Computed values

Crystal & Symmetry & Theory & Bulk modulus [GPa] \\
\hline
tetragonal Sc4CAs2 & I4/mmm & PBEsol & 98 \\
CaLaPdGe2 & C2/m & r2SCAN & 69 \\
Sm3Mg2Al & P-3m1 & r2SCAN & 46 \\
tetragonal LaPt3Ge & I4mm & r2SCAN & 156 \\
orthorhombic Pt5Sn & Cmmm & r2SCAN & 237 \\
triclinic Ca6Co3RhO12 & P-1 & r2SCAN+U & 133 \\
monoclinic Mo3MnC2 & Pc & r2SCAN & 253 \\
tetragonal Mg3Hg2Se5 & I-4m2 & r2SCAN & 50 \\
monoclinic RbLiZnO2 & C2/m & PBEsol & 61 \\
monoclinic BaPt(CN)4·4H2O & C2/c & r2SCAN+rVV10 & 30 \\
tetragonal AuSc5Se4 & I4/m & r2SCAN & 83 \\
Pd2PtZn & P4/mmm & r2SCAN & 195 \\